Sr2CuZn2P3 (space group P63/mmc) by DFT (r2SCAN) -> average partial charge on strontium by Bader partitioning 1.42 e, average partial charge on copper by Bader partitioning -0.06 e, average partial charge on zinc by Bader partitioning 0.63 e, average partial charge on phosphorus by Bader partitioning -1.35 e